First-principles data

PBEsol run on Fe5B3 (space group I4/mcm) finished: a-axis resistivity at 300 K = 44 μΩ·cm, resistivity parallel to c at 300 K = 48 μΩ·cm
r2SCAN+rVV10 run on CdAl2SiN4 (space group Pc) finished: K0 = 202 GPa
r2SCAN+rVV10 run on Ba4Co2Se4I5 (space group I4/m) finished: average Bader volume of Ba = 28.1 Å3, average Bader volume of Co = 12.3 Å3, average Bader volume of Se = 30.8 Å3, average Bader volume of I = 49.2 Å3
r2SCAN run on nickelous sulfate(112) (space group Cmcm) finished: surface formation energy = 0.64 J m-2